First-principles data

Within PBE+U, AlFeCoO4 [#74] is found to have a volume of the unit cell of 291.2 Å³, a number of atoms in the cell of 28 and a volume per atom of 10.40 Å³.
Ga4Au2YCa [#38] was studied in DFT-r2SCAN, where its cell volume equals 307.1 Å³ and its number of formula units Z equals 2.
Within r²SCAN+U, NiRa2PoO6 [#166] is found to have a unit cell volume (hexagonal axes) of 925.2 Å³ and a number of atoms in the cell of 60.
Cu7Cs18O8Te5 [#1] was studied in DFT-r2SCAN, where its volume of the conventional unit cell equals 1420 Å³ and its number of formula units Z equals 1.
CdPb2S3 [#71] was studied in DFT-PBEsol, where its conventional cell volume equals 284.3 Å³ and its number of atoms in the cell equals 12.
BaCa2Al [P4/mmm] was studied in DFT-r2SCAN, where its unit-cell volume equals 154.2 Å³ and its number of atoms in the cell equals 4.
Within CHGNet 0.3.0 (machine-learned potential), chalcopyrite silver gallium disulfide [#122] is found to have a volume of the conventional unit cell of 352.7 Å³ and a number of atoms in the cell of 16.
Al4InPAs4 [#160] was studied in GFN1-xTB (tight binding), where its volume of the conventional unit cell (hexagonal axes, 30 atoms) equals 675.8 Å³.